When RbAg3Br4 (I-42m) is calculated with r2SCAN+rVV10, the energy above the hull (EAH) is 51 meV per atom, the cohesive energy is 2.81 eV atom⁻¹ and the volumetric mass density is 5.30 g cm⁻³.
We ran r2SCAN with HSE06 band edges on the point defect V(O) in BaY2Si2O7F2 (P-1) (2i site at (0.29, 0.55, 0.64)) (remark: further charges may be stable) and found that its number of unpaired electrons per defect of charge +2 is 0.00, its number of unpaired electrons per defect of charge 0 is 0.00 and its number of unpaired electrons per defect of charge -1 is 1.
We ran r2SCAN+rVV10 on CuNiCoSnS4 (Cm) and found that its maximum magnetic moment on an individual atom is 0.76 Bohr magnetons, its magnetic polarization J is 0.00 T, its spin polarization ratio at the Fermi energy (absolute value) is 0.00 % and its energetic preference for ferromagnetism over the lowest-lying alternative ordering is -17 meV per magnetic atom.
When amorphous Al0.55Ti0.3Y0.15O1.65 is calculated with r2SCAN+rVV10 (remark: a learned potential made the glass; this method failed its lab check; its conductivities tend to be low), the κAF(600 K) is 1.45 W m⁻¹ K⁻¹.